DFT results

Within PET-OMat-S+D3(BJ) (machine-learned potential), Al1 N2 Sc1 (space group Pmmn, #59) is found to have a unit-cell volume of 78.34 Å³ and a number of formula units Z of 2.